At the PBEsol level, MgRh5 in R32 (+2.4% biaxial strain in the (0001) plane) shows a volume of 14.2 Å³/atom.